We ran r2SCAN+rVV10 on monoclinic GdRbP₂Se₆ (P2₁) and found that its volume of the conventional unit cell (Z = 2) is 547.6 Å³.
When PbCaZr2O6 (P4/mmm) is calculated with DFT-r2SCAN, the volume of the conventional unit cell (10 atoms) is 141.3 Å³.
We ran DFT-PBEsol on Au3Ag3Sn2 (Pmm2) and found that its volume of the conventional unit cell (8 atoms) is 146.5 Å³.
When tetragonal Ni₃MgCa₂Ge₄ (P4̄m2) is calculated with DFT-r2SCAN, the volume of the conventional unit cell is 172.7 Å³ and the number of atoms in the cell is 10.
We ran TM on IrIn (Pm-3m) and found that its volume of the conventional unit cell is 33.19 Å³, its number of formula units Z is 1 and its volume per atom is 16.59 Å³.
When rhombohedral Co₂MnFe₆ (R3̄) is calculated with MEAM (force field), the volume of the conventional unit cell (hexagonal axes, Z = 3) is 314.4 Å³.
When tetragonal CuBeGe₂As₄ (I4̄2m) is calculated with DFT-r2SCAN, the volume of the conventional unit cell is 327.6 Å³, the number of atoms in the cell is 16 and the volume per atom is 20.47 Å³.
When rhombohedral Ag₃CeI₈ (R3̄m) is calculated with r2SCAN+rVV10, the volume of the conventional unit cell (hexagonal axes, Z = 3) is 1279 Å³.
We ran MACE-MPA-0 (machine-learned potential) on Ag2P2O7 (C2/m) and found that its volume of the conventional unit cell (22 atoms) is 302.6 Å³.
When monoclinic AlGa₂BN₂As₂ (Pm) is calculated with DFT-PBEsol, the volume of the conventional unit cell (Z = 1) is 116.6 Å³ and the volume per atom is 14.58 Å³.
We ran r2SCAN+U on orthorhombic K₂Mn₃(SO₄)₃(OH)₂·2H₂O (Cmc2₁) and found that its volume of the conventional unit cell (Z = 4) is 1388 Å³.
When orthorhombic CuPdRhSc (Pmmm) is calculated with vdW-DF3-opt1, the volume of the conventional unit cell is 57.75 Å³ and the number of formula units Z is 1.
When orthorhombic ErSCl (Pmmn) is calculated with r2SCAN+rVV10, the volume of the conventional unit cell is 154.3 Å³, the number of formula units Z is 2 and the volume per atom is 25.71 Å³.
When tetragonal Au₂BaBP (I4mm) is calculated with DFT-HSE06, the volume of the conventional unit cell is 230.4 Å³ and the number of formula units Z is 2.
We ran DFT-PBEsol on monoclinic Ga₂In₂PSbAsN (Pm) and found that its volume of the conventional unit cell is 179.4 Å³ and its number of atoms in the cell is 8.
When orthorhombic ZrMn₅Si₈O₂₄ (C222) is calculated with r2SCAN+U+rVV10, the volume of the conventional unit cell (Z = 2) is 812.4 Å³.
We ran DFT-r2SCAN on cubic Al₄Au₄Ca₃ (I4̄3m) and found that its volume of the conventional unit cell is 483.6 Å³ and its number of formula units Z is 2.
We ran DFT-r2SCAN on monoclinic ScMgCuS₃ (P2₁/m) and found that its volume of the conventional unit cell (12 atoms) is 214.8 Å³ and its volume per atom is 17.90 Å³.
When orthorhombic Al₂CoPd₆ (Fmmm) is calculated with DFT-PBEsol (remark: not the ground state), the volume of the conventional unit cell (36 atoms) is 499.0 Å³.
We ran DFT-PBE on trigonal Nb₂PI₂ (P3̄m1) and found that its volume of the conventional unit cell (Z = 1) is 136.9 Å³.
We ran PET-OMat-S (machine-learned potential) on κ-carbide AlFe₃C and found that its volume of the conventional unit cell is 52.10 Å³ and its number of atoms in the cell is 5.
We ran vdW-DF-cx on Ca2PaN2 (P-3m1) and found that its volume of the conventional unit cell (Z = 1) is 95.80 Å³.
We ran PBEsol+D3 on hexagonal ordered GaTe₀.₅Se₀.₅ (P6̄m2) and found that its volume of the conventional unit cell is 216.9 Å³ and its number of atoms in the cell is 8.
We ran r2SCAN+rVV10 on triclinic C₁₂H₄₄N₄O₁₆P₄ (P1̄) and found that its volume of the conventional unit cell (80 atoms) is 642.4 Å³.
When CoSn2 (I4/mcm) is calculated with r2SCAN+SOC, the volume of the conventional unit cell is 216.2 Å³ and the number of formula units Z is 4.
When orthorhombic ordered La₂GaAl₂Sn₀.₅Ge₀.₅ (Imm2) is calculated with MACE-MPA-0 (machine-learned potential), the volume of the conventional unit cell (24 atoms) is 598.5 Å³ and the volume per atom is 24.94 Å³.
We ran DFT-r2SCAN on sinoite (Si₂ON₂) and found that its volume of the conventional unit cell is 237.0 Å³, its number of atoms in the cell is 20 and its volume per atom is 11.85 Å³.
When hexagonal Co₂Ru₃W (P6̄m2) is calculated with DFT-HSE06 (remark: doubtful), the volume of the conventional unit cell is 82.97 Å³, the number of formula units Z is 1 and the volume per atom is 13.83 Å³.
When orthorhombic In₆P₅As (C222) is calculated with PET-OMat-S (machine-learned potential), the volume of the conventional unit cell (Z = 2) is 647.0 Å³.
We ran r2SCAN+rVV10 on monoclinic LiLaC₂O₆ (C2/c) and found that its volume of the conventional unit cell (Z = 4) is 447.2 Å³ and its volume per atom is 11.18 Å³.
We ran DFT-PBE on orthorhombic Pb₃Se₂Te (Immm) and found that its volume of the conventional unit cell (12 atoms) is 380.1 Å³ and its volume per atom is 31.68 Å³.
When cubic Rh₄MgY (F4̄3m) is calculated with DFT-r2SCAN, the volume of the conventional unit cell is 402.0 Å³, the number of atoms in the cell is 24 and the volume per atom is 16.75 Å³.